When Sr₂CrO₄ in Pnma is calculated with r2SCAN+U, the Cr local moment is 1.47 Bohr magnetons. When CsNpBr₆ in C2/c is calculated with r2SCAN+rVV10, the Np local moment is 2.36 Bohr magnetons. We ran r²SCAN on V₂RuGa in F4̄3m and found that its Ru local moment is 0.37 Bohr magnetons. We ran r2SCAN+U on Fe₂Ti₃V(PO₄)₆ in P1 and found that its V local moment is -1.51 Bohr magnetons. We ran r²SCAN on CrMnIr6 in P4/mmm and found that its Cr local moment is 2.10 Bohr magnetons and its Mn local moment is 3.38 Bohr magnetons. When AgMn2Se4 in Fd-3m is calculated with r²SCAN, the Ag local moment is -0.08 Bohr magnetons, the Mn local moment is 3.75 Bohr magnetons and the Se local moment is -0.17 Bohr magnetons. We ran r²SCAN on Mn₂Pt₉As in P4/mmm and found that its Mn local moment is 4.13 Bohr magnetons. When RbAgUSe3 in Cmcm is calculated with r2SCAN+rVV10, the U local moment is 2.00 Bohr magnetons. When AlNpF₆ in Fm3̄m is calculated with r2SCAN+U, the Np local moment is 3.46 Bohr magnetons. We ran r²SCAN on KCa₂PuO₆ in R3 and found that its Pu local moment is 1.18 Bohr magnetons. When Sc2ZnAl3 in P63/mmc is calculated with r²SCAN, the Sc local moment is 0.18 Bohr magnetons. When Ag₃AmF₇ in Cm is calculated with r²SCAN, the Am local moment is 4.65 Bohr magnetons. We ran r²SCAN on Ni3Ir in Imm2 and found that its Ir local moment is 0.49 Bohr magnetons. We ran r²SCAN on ScFePd6 in Fm-3m and found that its Sc local moment is -0.08 Bohr magnetons, its Fe local moment is 3.63 Bohr magnetons and its Pd local moment is 0.17 Bohr magnetons. We ran r2SCAN+U on CuRhTeO6 in C2/c and found that its Cu local moment is 0.74 Bohr magnetons and its Rh local moment is 0.46 Bohr magnetons. We ran r2SCAN+U+rVV10 on CoBr₃ in C2/m and found that its Co local moment is 2.40 Bohr magnetons. When Mn₄Co₃Rh in I4/mmm is calculated with r²SCAN, the Mn local moment is 3.19 Bohr magnetons and the Rh local moment is 0.30 Bohr magnetons. We ran r²SCAN on Li₄NpTa₃N₈ in R3̄m and found that its Np local moment is 1.67 Bohr magnetons and its Ta local moment is 0.04 Bohr magnetons. We ran r2SCAN+rVV10 on Li₂Pu₂Br₇ in P1̄ and found that its Pu local moment is 5.17 Bohr magnetons. We ran r2SCAN+rVV10 on PuTeO₅ in Pbcm and found that its Pu local moment is 1.64 Bohr magnetons. We ran r2SCAN+U on KTl2NpBr6 in P21/c and found that its Np local moment is 3.78 Bohr magnetons. When EuVF₆ in R3̄ is calculated with r2SCAN+U, the Eu local moment is 6.15 Bohr magnetons and the V local moment is 1.33 Bohr magnetons. We ran r²SCAN on Sr₂LaPd in Cmcm and found that its Sr local moment is 0.03 Bohr magnetons and its La local moment is 0.09 Bohr magnetons. When LaPu2I6 in C2/m is calculated with r2SCAN+rVV10, the La local moment is -0.08 Bohr magnetons and the Pu local moment is 5.46 Bohr magnetons. When C14H14CuN8O12 in P-1 is calculated with r2SCAN+rVV10, the Cu local moment is 0.72 Bohr magnetons. When CuMgMn4O8 in P1 is calculated with r2SCAN+U, the Cu local moment is -0.65 Bohr magnetons. When Ti₆GaSn in Pm3̄ is calculated with r²SCAN, the Ti local moment is 0.77 Bohr magnetons, the Ga local moment is -0.06 Bohr magnetons and the Sn local moment is -0.04 Bohr magnetons. When NaNpSn₂I₈ in P2/m is calculated with r2SCAN+U, the Np local moment is 3.86 Bohr magnetons. We ran r²SCAN on BaAgBe₂Cl₈ in R3̄ and found that its Ag local moment is 0.35 Bohr magnetons. When Ag₂Pb₂NpO₆ in C2/m is calculated with r2SCAN+U, the Np local moment is 0.88 Bohr magnetons. When SrFeF6 in P-1 is calculated with r2SCAN+U, the Fe local moment is 3.28 Bohr magnetons. We ran r²SCAN on YTi₂Sn in Cmcm and found that its Y local moment is 0.13 Bohr magnetons.